{"formula": "rhombohedral YbHfP2", "sg": "R-3m, #166", "xc": "r²SCAN", "colour CIELAB (L*)": 68, "colour CIELAB (a*)": 2, "colour CIELAB (b*)": -4, "colour CIELAB (C*)": 4}
{"formula": "tetragonal La2MgAu4Sn3", "sg": "P-4m2, #115", "xc": "r²SCAN", "colour CIELAB (L*)": 77, "colour CIELAB (a*)": 0.00, "colour CIELAB (b*)": 1, "colour CIELAB (C*)": 1}
{"formula": "hexagonal LaAl3Ge2", "sg": "P63/mmc, #194", "xc": "r²SCAN", "colour CIELAB (L*)": 84, "colour CIELAB (a*)": 3, "colour CIELAB (b*)": -2, "colour CIELAB (C*)": 3}
{"formula": "tetragonal LaAu3Si", "sg": "I4mm, #107", "xc": "r²SCAN", "colour CIELAB (L*)": 81, "colour CIELAB (a*)": 1, "colour CIELAB (b*)": 12, "colour CIELAB (C*)": 12}
{"formula": "Sr2Al2Br", "sg": "R-3m", "xc": "r2SCAN+rVV10", "colour CIELAB (L*)": 73, "colour CIELAB (a*)": 0.00, "colour CIELAB (b*)": 10, "colour CIELAB (C*)": 10}
{"formula": "YScZn2", "sg": "P4/mmm", "xc": "r²SCAN", "colour CIELAB (L*)": 75, "colour CIELAB (a*)": 1, "colour CIELAB (b*)": 2, "colour CIELAB (C*)": 2}
{"formula": "Pt8Ga2Ge", "sg": "C2/m", "xc": "r²SCAN", "colour CIELAB (L*)": 80, "colour CIELAB (a*)": 1, "colour CIELAB (b*)": 3, "colour CIELAB (C*)": 4}
{"formula": "monoclinic Hf2Ir3Zn2", "sg": "C2/m, #12", "xc": "r²SCAN", "colour CIELAB (L*)": 76, "colour CIELAB (a*)": -2, "colour CIELAB (b*)": 7, "colour CIELAB (C*)": 7}
{"formula": "orthorhombic La2ZnIn3", "sg": "Fmmm, #69", "xc": "r²SCAN", "colour CIELAB (L*)": 76, "colour CIELAB (a*)": 4, "colour CIELAB (b*)": 3, "colour CIELAB (C*)": 5}
{"formula": "tetragonal Ta2Sn", "sg": "I4/mmm, #139", "xc": "r²SCAN", "colour CIELAB (L*)": 77, "colour CIELAB (a*)": 0.00, "colour CIELAB (b*)": 2, "colour CIELAB (C*)": 2}
{"formula": "cubic RhIrGaAl", "sg": "F-43m, #216", "xc": "r²SCAN", "colour CIELAB (L*)": 73, "colour CIELAB (a*)": 0.00, "colour CIELAB (b*)": 2, "colour CIELAB (C*)": 2}
{"formula": "Ni4Ge3Si", "sg": "P21/m", "xc": "r²SCAN", "colour CIELAB (L*)": 79, "colour CIELAB (a*)": -1, "colour CIELAB (b*)": 6, "colour CIELAB (C*)": 6}